Computed values

[AM05] Ti2N2S [Cmc2_1]: unit-cell volume (Z = 4) = 354.6 Å³